First-principles data

* NbZrC2 (P-3m1, #164): HSEsol cell volume (12 atoms) 140.8 Å³
* NbTaTiC3 (P3m1, #156): DFT (PBE) cell volume V (Z = 1) 65.39 Å³, volume per atom 10.90 Å³
* HfZr2TiN4 (Pmm2): GAM volume of the unit cell (8 atoms) 92.32 Å³
* SbNiS3 (C2/m, #12): r²SCAN+rVV10 unit cell volume 384.7 Å³, number of atoms in the cell 20
* alpha-KrF2: PET-MAD-S 1.6+D3(BJ) (machine-learned potential) unit cell volume 120.1 Å³, number of atoms in the cell 6
* Zn3Pb4S7 (R3m, #160): DFT (PBEsol) unit cell volume (hexagonal axes) 885.7 Å³, number of atoms in the cell 42, volume per atom 21.09 Å³
* CuNi3Co3 (P63/m, #176): DFT (PBEsol) unit cell volume (Z = 2) 147.4 Å³, volume per atom 10.53 Å³
* vacancy-ordered double perovskite PtRb2Cl6: DFT (r2SCAN) unit-cell volume 996.4 Å³, number of atoms in the cell 36
* SnHf3C (Pm-3m, #221): DFT (PBEsol) unit cell volume (5 atoms) 89.30 Å³, volume per atom 17.86 Å³
* RuCo2VTaTiCaSb4 (R3m, #160): DFT (PBEsol) unit cell volume (hexagonal axes) 640.9 Å³, number of formula units Z 3
* Mg3La (Fm-3m, #225): DFT (PBE) cell volume 422.9 Å³, number of formula units Z 4
* PbNa2GeTeSe3 (Cm, #8): r²SCAN+rVV10 unit cell volume (16 atoms) 420.8 Å³, volume per atom 26.30 Å³
* V2O5 (P-1): r²SCAN+D3(BJ) volume of the unit cell 90.36 Å³, number of atoms in the cell 7
* HfSeS4 (P2/m, #10): r²SCAN+D3(BJ) unit-cell volume 131.1 Å³, number of atoms in the cell 6
* Ga5N4P (Imm2, #44): DFT (r2SCAN) volume of the conventional unit cell 256.8 Å³, number of atoms in the cell 20
* RuOClF (Imm2, #44): r²SCAN+rVV10 unit-cell volume (Z = 2) 118.9 Å³
* AlCo2Er2 (Immm, #71): DFT (r2SCAN) cell volume V 180.4 Å³, number of formula units Z 2
* ZrWSe4 (P-6m2, #187): PBE+D3(BJ) conventional cell volume 131.3 Å³, number of formula units Z 1, volume per atom 21.89 Å³
* AlNi2TaTiSi3 (Pmm2, #25): DFT (r2SCAN) conventional cell volume 107.5 Å³, number of atoms in the cell 8
* InNaTe2 (I4/mcm, #140): DFT (r2SCAN) volume of the conventional unit cell 508.1 Å³, number of atoms in the cell 16
* InBAl2N4 (Pm, #6): PET-OMat-S (machine-learned potential) unit cell volume 85.08 Å³, number of atoms in the cell 8
* Cu3Pt (Pm-3m, #221): DFT (PBE) volume of the unit cell (4 atoms) 51.82 Å³
* Cd4P6ICl (C2, #5): DFT (PBE) unit cell volume (24 atoms) 578.7 Å³
* Co4AgCuNa2O8 (P-1, #2): PET-OMAD-S (machine-learned potential) unit cell volume 153.2 Å³, number of formula units Z 1, volume per atom 9.573 Å³